Ca3Rh2Pd2As4 [P-3m1]; r2SCAN; atomic volume: 20.6 Å³/atom